Simulation summary

We ran r2SCAN+rVV10 on orthorhombic Cs5PmO4 in #59 and found that its conventional cell volume (Z = 2) is 575.2 Å³. We ran r2SCAN+D3(BJ) on Zr2TiSe4Te2 in C2/m and found that its conventional cell volume is 474.8 Å³, its number of formula units Z is 2 and its volume per atom is 26.38 Å³. We ran TM on tetragonal Nb2TaMo3 in #99 and found that its conventional cell volume is 99.52 Å³ and its number of formula units Z is 1. When MgTe in P42/mnm is calculated with DFT (PBEsol), the conventional cell volume (8 atoms) is 278.3 Å³ and the volume per atom is 34.79 Å³.